The (010) surface of Mn3Pd (space group Pmmn) was studied in r²SCAN, where its surface energy per unit area equals 1.7 J/m^2.

BaF10Se2 (space group C2/c) was studied in r²SCAN+rVV10, where its elastic stiffness constant C11 equals 37.5 GPa, its elastic stiffness constant C12 equals 17.8 GPa, its elastic stiffness constant C13 equals 20.8 GPa, its elastic stiffness constant C22 equals 70.8 GPa, its elastic stiffness constant C23 equals 26.6 GPa and its elastic stiffness constant C33 equals 44.2 GPa.